formula & symmetry & system & theory & energy gap E$_g$ of the r²SCAN+U calculation used as input to G₀W₀ [eV] \\
\hline
monoclinic Cu$_2$Cd$_3$O$_5$ & #15 & start: r²SCAN+U & DFT (r2SCAN+U) & 0.21 \\